* La3SiZn in P-1: DFT-r2SCAN log moment slope with log volume 6.00, hydrostatic bulk modulus 32.3 GPa